monoclinic Mg2ZnTe3 [Cc, monoclinic] by hybrid DFT (HSE06) → calculated E_g^dir 2.93 eV
orthorhombic Cu17Mg7O24 [Pmm2, orthorhombic] by DFT (r2SCAN) → calculated bandgap energy 0.36 eV
tetragonal K2TiCl4F [P4/mmm, tetragonal] by r²SCAN+U+rVV10 → conduction-band effective mass along c 3.4 mₑ
Au7CuAl2 [I4/mmm], (100) surface, 6.2 Å film by hybrid DFT (HSE06) → calculated bandgap energy 0.00 eV